tetragonal BiSn₂Au in P4/mmm by TM => unit cell volume (4 atoms) 98.01 Å³
hexagonal GaCo₃Zr₂ in P6₃/mmc by r2SCAN => cell volume V (12 atoms) 176.2 Å³
orthorhombic Na₂KAs in Pmmn by LDA => unit cell volume 218.8 Å³, number of formula units Z 2
orthorhombic SeOH₂ in Pca2₁ by r2SCAN+D3(BJ) => unit cell volume (Z = 4) 195.1 Å³
monoclinic Ir₂NiGe₄ in C2/m by r2SCAN => volume of the conventional unit cell 231.8 Å³, number of formula units Z 2, volume per atom 16.56 Å³
rhombohedral SnSiGe₂ in R3m by GAM => conventional cell volume (hexagonal axes) 319.0 Å³, number of formula units Z 3, volume per atom 26.59 Å³
orthorhombic Zn₃PbSSe₃ in Pmm2 by r2SCAN => cell volume V 201.7 Å³, number of formula units Z 1
Sb2O3 in P-3m1 by MACE-MPA-0 (machine-learned potential) => unit cell volume (Z = 1) 72.62 Å³
trigonal In₂NiGeO₆ in P-3c1 by r2SCAN+U => unit cell volume 259.4 Å³, number of formula units Z 2
tetragonal SnHgS₂ in P4/mmm by MACE-MPA-0 (machine-learned potential) => cell volume V (Z = 1) 93.30 Å³
rhombohedral Ag₃InO₂ in R-3m by PBEsol (remark: doubtful: it relaxed to a cell whose proportions differ from the given one's by over 8%) => unit cell volume (hexagonal axes, 18 atoms) 327.9 Å³
Ge7C in P-43m by GFN1-xTB (tight binding) => cell volume 170.0 Å³, number of formula units Z 1
orthorhombic TiTaCN in Pmn2₁ by r2SCAN => unit cell volume (8 atoms) 82.96 Å³
B2NAs in Amm2 by GFN1-xTB (tight binding) (remark: doubtful: it relaxed to a cell whose proportions differ from the given one's by over 8%) => volume of the unit cell 93.12 Å³, number of atoms in the cell 8
cubic perovskite LaScO3 in Pm-3m by MACE-MPA-0 (machine-learned potential) => volume of the conventional unit cell (5 atoms) 67.55 Å³
cubic Ni₃ZnS₄ in P-43m by OFR2 => unit cell volume (8 atoms) 128.7 Å³
NaFeS2 in P1 by r2SCAN => unit cell volume 458.8 Å³, number of formula units Z 5
tetragonal AuBaSi₃ in I4mm by HSE06 => volume of the conventional unit cell 204.2 Å³, number of atoms in the cell 10
trigonal NaCsPH in P3m1 by r2SCAN => volume of the unit cell (4 atoms) 110.2 Å³
monoclinic AgTeI in C2/m by PET-MAD-S 1.6 (machine-learned potential) => cell volume (Z = 4) 398.5 Å³
orthorhombic disodium sulfate (Na₂SO₄) in Cmcm by AM05 => unit cell volume 356.2 Å³, number of formula units Z 4, volume per atom 12.72 Å³
CsClF6 in R-3m by HSE06 => unit cell volume (hexagonal axes, 24 atoms) 461.4 Å³
cubic NiCu₃ in Pm-3m by EAM (force field) => cell volume V 46.44 Å³, number of atoms in the cell 4
monoclinic ScNa₂RbCl₆ in C2 by r2SCAN+rVV10 => unit cell volume 601.0 Å³, number of formula units Z 2